DFT results

formula  symmetry  case  method  remark  result  measured
amorphous Sn63Ga27Zn10 oxide  -  -  r²SCAN+rVV10  a learned potential made the glass  phonon contribution to the entropy at room temperature 2.37 k_B per atom; zero-point energy 68.8 meV atom⁻¹  -
La₃Mg₄Rh₄  Immm  -  DFT-r2SCAN  -  distance to the convex hull 43 meV atom⁻¹; cohesion energy 4.23 eV per atom; DOS at E_F 0.42 per eV per atom; bare linear specific-heat coefficient γ_b 10.8 mJ/(mol K²); mass density 6.47 g/cm3  -
CaHf₂Pd₃  P4/mmm  -  DFT-r2SCAN  -  distance to the convex hull 18 meV atom⁻¹; cohesion energy 5.20 eV per atom; DOS at E_F 0.62 per eV per atom; bare linear specific-heat coefficient γ_b 8.70 mJ/(mol K²); mass density 10.05 g/cm3; ΔH_f (incl. SOC) -0.681 eV per atom  -
Pt₅Ge₂  C2/c  -  DFT-r2SCAN  -  distance to the convex hull 92 meV atom⁻¹; cohesion energy 5.44 eV per atom; DOS at E_F 0.39 per eV per atom; bare linear specific-heat coefficient γ_b 6.44 mJ/(mol K²); mass density 16.73 g/cm3; ΔH_f (incl. SOC) -0.237 eV per atom  -
ordered W₀.₂₅Mo₀.₇₅  Immm  -  DFT-r2SCAN  -  distance to the convex hull 2 meV atom⁻¹; cohesion energy 6.22 eV per atom; DOS at E_F 0.50 per eV per atom; bare linear specific-heat coefficient γ_b 1.17 mJ/(mol K²); mass density 12.46 g/cm3; ΔH_f (incl. SOC) 0.004 eV per atom  -
Zn(H2PO4)2·2H2O  P21/c  -  r²SCAN+rVV10  -  vibrational contribution to the entropy at 50 K 21 J/(mol K); vibrational contribution to the entropy at 100 K 71 J/(mol K); vibrational contribution to the entropy at 200 K 174 J/(mol K); vibrational contribution to the entropy at 298 K 265 J/(mol K); vibrational contribution to the entropy at 600 K 485 J/(mol K); vibrational contribution to the entropy at 1000 K 691 J/(mol K)  -
Li₁₂Mg₃Hf₂Zr₇N₁₈  C2/m  -  r²SCAN, harmonic, at constant volume  -  harmonic heat capacity at 298 K by r2SCAN 756 J/(mol K)  -
LaSc₂Ga₃  P4/mmm  -  DFT-r2SCAN  -  distance to the convex hull 80 meV atom⁻¹; cohesion energy 4.04 eV per atom; DOS at E_F 0.44 per eV per atom; bare linear specific-heat coefficient γ_b 6.18 mJ/(mol K²); mass density 5.74 g/cm3  -
Ba₂Ag₄SnGe₃  P4̄m2  -  DFT-r2SCAN  -  distance to the convex hull 80 meV atom⁻¹; cohesion energy 3.36 eV per atom; DOS at E_F 0.44 per eV per atom; bare linear specific-heat coefficient γ_b 10.3 mJ/(mol K²); mass density 7.21 g/cm3; ΔH_f (incl. SOC) -0.313 eV per atom  -
VAl  P2₁/m  -  DFT-PBEsol  -  wavenumber of the lowest-lying optical phonon at the Brillouin zone centre (negative if imaginary) 172.0 cm⁻¹; linear CTE α_avg (300 K) 8.463 ×10⁻⁶ K⁻¹; thermodynamic Grüneisen parameter γ_th at room temperature 1.445; constant-pressure heat capacity at room temperature 44.88 J/(mol K); entropy at 298.15 K 45.06 J/(mol K)  -
MnFe₃Al₄  P4/mmm  -  DFT-r2SCAN  -  isochoric heat capacity C_V at T = 50 K 20.8 J/(mol K); isochoric heat capacity C_V at T = 100 K 82.4 J/(mol K); isochoric heat capacity C_V at T = 200 K 152.0 J/(mol K); isochoric heat capacity C_V at T = 298 K 175.2 J/(mol K); isochoric heat capacity C_V at T = 600 K 192.8 J/(mol K); isochoric heat capacity C_V at T = 1000 K 196.8 J/(mol K)  -
Ir5CoAl4  -  (110) film, about 8 Å thick, with Rh for the outermost Co  PBEsol+DMFT  -  electronic specific heat coefficient 28.27 mJ/(mol K²)  -
CuNiSe2  P-1  -  DFT-r2SCAN  -  distance to the convex hull 81 meV atom⁻¹; cohesion energy 3.61 eV per atom; DOS at E_F 0.56 per eV per atom; bare linear specific-heat coefficient γ_b 5.28 mJ/(mol K²); mass density 7.00 g/cm3  -
NH4LiBeF4  Pna21  -  DFT-r2SCAN  -  vibrational contribution to the entropy at 50 K 15 J/(mol K); vibrational contribution to the entropy at 100 K 50 J/(mol K); vibrational contribution to the entropy at 200 K 117 J/(mol K); vibrational contribution to the entropy at 298 K 173 J/(mol K); vibrational contribution to the entropy at 600 K 297 J/(mol K); vibrational contribution to the entropy at 1000 K 406 J/(mol K)  -
ThHTeI  R3m  -  r²SCAN+rVV10  -  vibrational contribution to the entropy at 50 K 23.6 J/(mol K); vibrational contribution to the entropy at 100 K 59.6 J/(mol K); vibrational contribution to the entropy at 200 K 106.8 J/(mol K); vibrational contribution to the entropy at 298 K 137.6 J/(mol K); vibrational contribution to the entropy at 600 K 197.6 J/(mol K); vibrational contribution to the entropy at 1000 K 246.0 J/(mol K)  -
Y₂Ni₄Ge₃Si  P4̄m2  -  DFT-r2SCAN  -  distance to the convex hull 7 meV atom⁻¹; cohesion energy 5.07 eV per atom; DOS at E_F 0.52 per eV per atom; bare linear specific-heat coefficient γ_b 12.2 mJ/(mol K²); mass density 7.08 g/cm3  -
C₂CuN₂Se₂  P2₁/c  in the unit cell of C₂HgN₂Se₂  PBEsol+DMFT  -  electronic specific heat coefficient 11.459 mJ/(mol K²)  -
Mg₃RuPd₂Ga₃  P6̄2m  -  DFT-r2SCAN  -  distance to the convex hull 60 meV atom⁻¹; cohesion energy 3.62 eV per atom; DOS at E_F 0.32 per eV per atom; bare linear specific-heat coefficient γ_b 6.75 mJ/(mol K²); mass density 6.84 g/cm3  -
AlB2-type manganese diboride (MnB2)  -  -  DFT-r2SCAN  -  distance to the convex hull 3 meV atom⁻¹; cohesion energy 5.54 eV per atom; DOS at E_F 0.08 per eV per atom; bare linear specific-heat coefficient γ_b 0.54 mJ/(mol K²); mass density 5.38 g/cm3  Sommerfeld coefficient = 2.799 mJ/(mol K²), density = 5.3 g/cm³ (hexagonal, 298 K)
ordered W₀.₅Mo₀.₅  Fd3̄m  -  r²SCAN, harmonic  -  r2SCAN ratio of the top to the bottom of the first phonon gap (1 if gapless) 1; zero-point energy E_ZP from r2SCAN phonons 33.9 meV atom⁻¹; harmonic vibrational entropy at 298 K from r2SCAN 30.0 J/(mol K)  -
LuB₂C₂  P4/mbm  -  DFT-r2SCAN  -  distance to the convex hull 30 meV atom⁻¹; cohesion energy 6.87 eV per atom; DOS at E_F 0.15 per eV per atom; bare linear specific-heat coefficient γ_b 1.80 mJ/(mol K²); mass density 7.57 g/cm3  -
Ni₇Sn  P6̄m2  -1.2% biaxial strain parallel to (0001)  PBEsol+DMFT  -  electronic specific heat coefficient 94.56 mJ/(mol K²)  -
AlPSSe₃  P1  -  DFT-r2SCAN  -  wavenumber of the lowest-lying optical phonon at the Brillouin zone centre (negative if imaginary) 63.98 cm⁻¹; linear CTE α_avg (300 K) 11.54 ×10⁻⁶ K⁻¹; thermodynamic Grüneisen parameter γ_th at room temperature 0.548; constant-pressure heat capacity at room temperature 132.54 J/(mol K); entropy at 298.15 K 185.94 J/(mol K)  -
Be₂B₂O₅  P2₁  -  r²SCAN, harmonic  -  r2SCAN ratio of the top to the bottom of the first phonon gap (1 if gapless) 1; zero-point energy E_ZP from r2SCAN phonons 127.4 meV atom⁻¹; harmonic vibrational entropy at 298 K from r2SCAN 59.4 J/(mol K)  -